{"compound": "Hf2V4CN5", "space_group": "P3m1", "method": "PBEsol+DMFT", "γ [mJ/(mol K²)]": 24.32}
{"compound": "MnPd₁₄Pt", "space_group": "Amm2", "method": "DFT-r2SCAN", "E_above_hull [meV atom⁻¹]": 15, "cohesive energy of the solid [eV per atom]": 4.24, "DOS at E_F [per eV per atom]": 1.14, "bare electronic specific heat coefficient γ [mJ/(mol K²)]": 42.9, "ρ [g/cm^3]": 12.05, "SOC-corrected formation energy [eV per atom]": -0.095}
{"compound": "VCr₂", "space_group": "I4/mmm", "method": "PET-OMAD-S (machine-learned potential)", "minimum optical phonon frequency ω_min at the Γ point (imaginary modes negative) [1/cm]": 232.6, "mean linear thermal expansivity at 300 K [×10⁻⁶ K⁻¹]": 7.962, "basal-plane linear expansion coefficient α_⊥ at 300 K [×10⁻⁶ K⁻¹]": 7.809, "linear thermal expansion coefficient parallel to the c axis at 300 K [×10⁻⁶ K⁻¹]": 8.269, "Grüneisen γ(300 K)": 1.686, "C_p at 300 K [J/(mol K)]": 67.38}
{"compound": "Zn₃Mo₂O₉", "space_group": "P2₁/m", "method": "DFT-r2SCAN", "vibrational entropy at 50 K [J/(mol K)]": 34, "vibrational entropy at 100 K [J/(mol K)]": 102, "vibrational entropy at 200 K [J/(mol K)]": 230, "vibrational entropy at 298 K [J/(mol K)]": 328, "vibrational entropy at 600 K [J/(mol K)]": 535, "vibrational entropy at 1000 K [J/(mol K)]": 703}
{"compound": "Ni₄S", "space_group": "P4̄2₁c", "system": "(001) slab, film 7.5 angstroms in thickness", "method": "PBEsol+DMFT", "γ [mJ/(mol K²)]": 76.20}
{"compound": "Ni2InSn3", "space_group": "P-4m2", "method": "PBEsol+DMFT", "γ [mJ/(mol K²)]": 6.726}
{"compound": "TiMnSb", "space_group": "P4/nmm", "method": "PBEsol+DMFT", "γ [mJ/(mol K²)]": 5.190}
{"compound": "TiIr₇", "space_group": "Fm3̄m", "method": "DFT-r2SCAN", "E_above_hull [meV atom⁻¹]": 0.0, "cohesive energy of the solid [eV per atom]": 7.23, "DOS at E_F [per eV per atom]": 0.57, "bare electronic specific heat coefficient γ [mJ/(mol K²)]": 10.80, "ρ [g/cm^3]": 20.31, "SOC-corrected formation energy [eV per atom]": -0.406}
{"compound": "SrMnCuAs₂", "space_group": "I4̄m2", "method": "DFT-r2SCAN", "E_above_hull [meV atom⁻¹]": 13, "cohesive energy of the solid [eV per atom]": 3.69, "DOS at E_F [per eV per atom]": 0.22, "bare electronic specific heat coefficient γ [mJ/(mol K²)]": 2.65, "ρ [g/cm^3]": 5.74}
{"compound": "Ti₂AuIn", "space_group": "Pmmn", "method": "DFT-r2SCAN", "E_above_hull [meV atom⁻¹]": 0.0, "cohesive energy of the solid [eV per atom]": 4.20, "DOS at E_F [per eV per atom]": 0.45, "bare electronic specific heat coefficient γ [mJ/(mol K²)]": 4.24, "ρ [g/cm^3]": 9.40, "SOC-corrected formation energy [eV per atom]": -0.424}
{"compound": "LiRhCu₆", "space_group": "P6̄m2", "method": "DFT-r2SCAN", "E_above_hull [meV atom⁻¹]": 20, "cohesive energy of the solid [eV per atom]": 3.83, "DOS at E_F [per eV per atom]": 0.43, "bare electronic specific heat coefficient γ [mJ/(mol K²)]": 8.16, "ρ [g/cm^3]": 8.54}
{"compound": "CrMn2NiN", "space_group": "P-4m2", "method": "DFT-r2SCAN", "E_above_hull [meV atom⁻¹]": 121, "cohesive energy of the solid [eV per atom]": 4.22, "DOS at E_F [per eV per atom]": 0.47, "bare electronic specific heat coefficient γ [mJ/(mol K²)]": 5.60, "ρ [g/cm^3]": 6.66}
{"compound": "W₃VC₄", "space_group": "Pmm2", "method": "PBEsol+DMFT", "γ [mJ/(mol K²)]": 8.536}
{"compound": "CaPtIn₅", "space_group": "P4/mmm", "method": "DFT-r2SCAN", "E_above_hull [meV atom⁻¹]": 16, "cohesive energy of the solid [eV per atom]": 3.32, "DOS at E_F [per eV per atom]": 0.33, "bare electronic specific heat coefficient γ [mJ/(mol K²)]": 5.46, "ρ [g/cm^3]": 8.08, "SOC-corrected formation energy [eV per atom]": -0.497}
{"compound": "GdNiAl₂", "space_group": "Cmcm", "method": "r2SCAN, quasi-harmonic to first order, at constant pressure, with the electrons' part, if any", "constant-pressure heat capacity C_p at 300 K computed with the r2SCAN functional [J/(mol K)]": 93.2}
{"compound": "BeCoAlO₄", "space_group": "P4₁22", "method": "r2SCAN, quasi-harmonic to first order, at constant pressure, with the electrons' part, if any", "constant-pressure heat capacity C_p at 300 K computed with the r2SCAN functional [J/(mol K)]": 108.5}
{"compound": "VSb₃Se₈", "space_group": "R3̄m", "method": "r2SCAN+rVV10", "heat capacity at constant volume (50 K) [J/(mol K)]": 109, "heat capacity at constant volume (100 K) [J/(mol K)]": 214, "heat capacity at constant volume (200 K) [J/(mol K)]": 272, "heat capacity at constant volume (298 K) [J/(mol K)]": 287, "heat capacity at constant volume (600 K) [J/(mol K)]": 296, "heat capacity at constant volume (1000 K) [J/(mol K)]": 298}
{"compound": "FeIrPt₆", "space_group": "I4/mmm", "method": "DFT-r2SCAN", "E_above_hull [meV atom⁻¹]": 25, "cohesive energy of the solid [eV per atom]": 5.89, "DOS at E_F [per eV per atom]": 0.62, "bare electronic specific heat coefficient γ [mJ/(mol K²)]": 11.76, "ρ [g/cm^3]": 19.87, "SOC-corrected formation energy [eV per atom]": -0.133}
{"compound": "lead(II,IV) oxide (Pb3O4)", "space_group": "Pbam", "method": "DFT-r2SCAN", "heat capacity at constant volume (50 K) [J/(mol K)]": 48.3, "heat capacity at constant volume (100 K) [J/(mol K)]": 84.0, "heat capacity at constant volume (200 K) [J/(mol K)]": 130.9, "heat capacity at constant volume (298 K) [J/(mol K)]": 151.2, "heat capacity at constant volume (600 K) [J/(mol K)]": 168.0, "heat capacity at constant volume (1000 K) [J/(mol K)]": 172.2, "expt.": "Pb3O4 (P42/mbc): heat capacity = 147 J/(mol K) (298 K)"}
{"compound": "Cu3GaO6", "space_group": "C2/m", "method": "PET-MAD, harmonic, at constant volume, on a structure that the potential relaxed and DFT didn't", "harmonic vibrational heat capacity at T = 298 K using a machine-learning force field (MLFF) [J/(mol K)]": 185}
{"compound": "Rb₂LiGaF₆", "space_group": "R3̄m", "method": "DFT-r2SCAN", "heat capacity at constant volume (50 K) [J/(mol K)]": 56, "heat capacity at constant volume (100 K) [J/(mol K)]": 121, "heat capacity at constant volume (200 K) [J/(mol K)]": 190, "heat capacity at constant volume (298 K) [J/(mol K)]": 218, "heat capacity at constant volume (600 K) [J/(mol K)]": 241, "heat capacity at constant volume (1000 K) [J/(mol K)]": 246}
{"compound": "HfAuSi", "space_group": "Cmcm", "method": "DFT-r2SCAN", "E_above_hull [meV atom⁻¹]": 72, "cohesive energy of the solid [eV per atom]": 5.35, "DOS at E_F [per eV per atom]": 0.36, "bare electronic specific heat coefficient γ [mJ/(mol K²)]": 2.58, "ρ [g/cm^3]": 13.06, "SOC-corrected formation energy [eV per atom]": -0.549}
{"compound": "PbLaPaO₂", "space_group": "I4mm", "method": "DFT-r2SCAN", "E_above_hull [meV atom⁻¹]": 0.0, "cohesive energy of the solid [eV per atom]": 6.40, "DOS at E_F [per eV per atom]": 0.72, "bare electronic specific heat coefficient γ [mJ/(mol K²)]": 8.45, "ρ [g/cm^3]": 9.50, "SOC-corrected formation energy [eV per atom]": -2.673}
{"compound": "CaBO₂(OH)", "space_group": "P2₁/c", "method": "DFT-r2SCAN", "heat capacity at constant volume (50 K) [J/(mol K)]": 10.8, "heat capacity at constant volume (100 K) [J/(mol K)]": 35.4, "heat capacity at constant volume (200 K) [J/(mol K)]": 66.0, "heat capacity at constant volume (298 K) [J/(mol K)]": 84.6, "heat capacity at constant volume (600 K) [J/(mol K)]": 115.8, "heat capacity at constant volume (1000 K) [J/(mol K)]": 132.6}